First-principles data

r2SCAN predicts that Ru₂AsP₃ in Pm, no. 6 has a static ε_r of 29.5.
r2SCAN with HSE06 band edges predicts that interstitial H (Hᵢ) in Sr₃CaHf₄O₁₂ in Pm, no. 6 has an E(-1/+1) - E_VBM of 4.14 eV and an E_CBM - E(-1/+1) of 1.77 eV.
r2SCAN with spin–orbit coupling gives mobile holes (h⁺) in strontium metavanadate in P3̄1m, no. 162 a maximum PF/τ at 300 K of 28 ×10¹⁰ W/(m K² s), a maximum PF/τ at 600 K of 48 ×10¹⁰ W/(m K² s) and a maximum PF/τ at 900 K of 55 ×10¹⁰ W/(m K² s).
r2SCAN+rVV10 predicts that BaSrRhGa in R3m, no. 160 has a stiffness coefficient c11 of 53.5 GPa, a stiffness coefficient c12 of 35.7 GPa, a stiffness coefficient c13 of 10.2 GPa, a stiffness coefficient c33 of 29.5 GPa, a stiffness coefficient c44 of 3.4 GPa and a stiffness coefficient c14 of 1.1 GPa.
vdW-DF3-opt1 gives Zr₂Ti₂PbSb in I4mm, no. 107 a volume of 20.7 A^3/atom.
PBE0 predicts that a Si–Ta defect pair (Si_Zr–Ta_Zr) in baddeleyite (zirconia) has a metastable E(0/+1) - E_VBM of 5.12 eV and a metastable E(-1/0) - E_VBM of 5.06 eV.
r2SCAN+U+rVV10 gives CsYNiCl₆ in P312, no. 149 an electron effective mass for density of states calculations of 13 mₑ, an electron effective density of states (Nc) at 300 K of 1.2e+21 cm⁻³, a ΔE to next CB (same spin) of 0.00 eV, a separation between E_c↑ and E_c↓ of 1.60 eV, a valence-band hole effective mass of 8.5 mₑ and a valence-band density-of-states effective mass of 7.3 mₑ.
r2SCAN gives CoCuSb in P4/nmm, no. 129 a L* (CIELAB colour) of 73, a CIE a* of 1, a CIELAB b* (+ yellow, − blue) of -5 and a C* value in CIELAB color space of 5.